Q: What does r2SCAN-L give for Ru$_3$InSi$_2$ (P4/mmm)?
A: The average DOS within approximately ±0.2 eV of the Fermi level is 0.484 states/eV per atom.

Q: What does r2SCAN+U give for kröhnkite-type Na$_2$Fe(SO$_4$)$_2$·2H$_2$O?
A: The d$_{NN}$(H–O) is 0.98 Å, the d$_{NN}$(S–O) is 1.46 Å, the d$_{NN}$(Fe–O) is 2.09 Å and the d$_{NN}$(Na–O) is 2.33 Å.

Task: estimate the DFT (r2SCAN) result for BaSc2F8 (C2/m).
Answer: net magnetization 0.00 Bohr magnetons per atom

Task: estimate the DFT (r2SCAN) result for Pb4CGe3 (P-4m2) (+3% biaxial strain in the (001) plane, other dimensions held).
Answer: average nearest-neighbor distance ⟨d$_{NN}$⟩ 2.660 Å, smallest first-neighbour distance of carbon 2.505 Å and longest C–X distance (X = first-shell neighbor) 2.505 Å

Task: estimate the r2SCAN+rVV10 result for SrCdBi$_2$ (I4/mmm).
Answer: imaginary part of the interband dielectric function at 0.5 eV 8.7, imaginary part of the interband dielectric function at 0.75 eV 8.7, imaginary part of the interband dielectric function at 1 eV 5.7, imaginary part of the interband dielectric function at 1.25 eV 5.2, imaginary part of the interband dielectric function at 1.5 eV 6.0 and imaginary part of the interband dielectric function at 2 eV 13

Task: estimate the DFT (r2SCAN) result for SrLaON (R3m).
Answer: C11 190 GPa, C12 71.9 GPa, C13 60.7 GPa, C33 171 GPa, C44 47.6 GPa and C14 -8.8 GPa

Q: What does DFT (r2SCAN) give for TiNiGa (P-62m)?
A: The ρ is 7.18 g/cm^3.

Task: estimate the DFT (PBEsol) result for Cd$_3$HgS$_2$Se$_2$ (R3m) (under biaxial strain of +3% in the (10-10) plane).
Answer: volume per atom 27.2 Å³/atom

Task: estimate the r2SCAN+rVV10 result for MgCd$_3$S$_4$ (Pmn2$_1$).
Answer: formation energy from the elements -1.00 eV atom⁻¹

Q: What does r2SCAN+rVV10 give for C13H16N4O4S (P-1)?
A: The NN C–C separation is 1.35 Å and the d$_{NN}$(C–S) is 1.70 Å.

Q: What does r2SCAN+rVV10 give for BaRhAgSb2 (P4/nmm)?
A: The σ$_{abs}$/V for a small spherical nanoparticle in water at λ = 400–700 nm is 21 μm²/μm³ and the σ$_{abs}$/V for a small spherical nanoparticle in water at λ = 700–1350 nm is 11 μm²/μm³.

Q: What does r2SCAN+rVV10 give for Ba$_6$Se$_5$ (C2/m)?
A: The mean Ba Bader volume is 32.4 Å3 and the mean Se Bader volume is 43.6 Å3.

Q: What does DFT (r2SCAN) give for BaSrAgAu (Amm2)?
A: The N(E$_F$) is 0.67 per eV per atom.

Q: What does Boltzmann equation in the hybrid HSE06 give for SnNb2O6 (C2/c) (temperature: 300)?
A: The orientationally averaged κ$_{ph}$ at T = 300 K from the BTE with HSE06 force constants is 1.86 W/(m·K), the smallest principal value of the HSE06 BTE lattice thermal conductivity tensor at 300 K is 1.45 W/(m·K), the max-to-min anisotropy ratio of the phonon thermal conductivity at 300 K from HSE06 BTE calculations is 1.73, the mean ratio of phonon linewidth to phonon frequency at 300 K from the Boltzmann equation with HSE06 force constants is 5.00 % and the relative weight of the Wigner coherence term in κ$_{lat}$ at 300 K (BTE with the HSE06 hybrid functional) is 33.83 %.

Task: estimate the r2SCANh result for AgZn$_2$BO$_4$ (Pc).
Answer: formation energy from the elements -1.61 eV atom⁻¹

Task: estimate the DFT (r2SCAN) result for Zr$_5$Si (Cmmm).
Answer: bulk modulus 102 GPa

Task: estimate the hybrid DFT (HSE06) result for Ni$_2$CuAl$_3$ (Cmmm) (under 10 GPa pressure).
Answer: lowest optical phonon frequency at Γ (imaginary shown as negative) 88.83 1/cm

Task: estimate the r2SCAN + SOC result for MgTlSb (Pnma).
Answer: valence-band spin splitting 0.00 meV, α (VB spin splitting) 0.00 eV Å, spin splitting Δ$_{CB}$ 0.00 meV and spin-splitting parameter α of the conduction band 0.00 eV Å

Q: What does DFT (r2SCAN) give for BaVN$_3$ (Cmcm) (remark: has imaginary modes)?
A: The most negative vibrational frequency of the lattice is -377 1/cm.

Q: What does DFT (r2SCAN) give for La$_2$YRhPd$_2$Sn$_3$ (Amm2)?
A: The formation energy from the elements is -0.98 eV atom⁻¹.

Task: estimate the DFT (r2SCAN) result for Mn$_4$Ni$_8$Ga$_3$Ge (R-3m).
Answer: mean Mn Bader volume 10.5 Å3, mean Ni Bader volume 12.4 Å3, mean Ga Bader volume 12.3 Å3 and mean Ge Bader volume 14.1 Å3

Q: What does DFT (r2SCAN) give for CaSc$_2$HfO$_6$ (R3)?
A: The ∂E$_g$/∂p is 19.7 meV/GPa, the calculated hydrostatic deformation potential of the gap (dE_g/dlnV) is -3.20 eV, the calculated logarithmic volume derivative of the minimum direct bandgap is -3.17 eV and the bulk modulus under hydrostatic loading is 162 GPa.

Task: estimate the DFT (r2SCAN) result for SrAg$_4$Bi$_2$ (R-3m).
Answer: ω$_p$ 2.28 eV, root-mean-square Fermi velocity 5.86 ×10⁵ m/s, ρλ 58.5 ×10⁻¹⁶ Ω m², plasma frequency along the direction where it is lowest 2.22 eV, largest intraband plasma frequency 2.40 eV and ρ × λ (best axis) 55.1 ×10⁻¹⁶ Ω m²

Task: estimate the DFT (r2SCAN) result for La$_2$NiCu$_3$Sb$_4$ (P-4m2).
Answer: average Bader charge of La 1.55 e, average Bader charge of Ni -0.37 e, average Bader charge of Cu -0.19 e and average Bader charge of Sb -0.54 e